Simulation summary

compound, symmetry, case, functional, remark, direction-averaged optical dielectric constant, static refractive index n(0) averaged over directions
In₂MgO₆Zn₂, "R3m, no. 160", +2% isotropic strain within the (11-20) plane, PBEsol, doubtful, 4.748, 2.179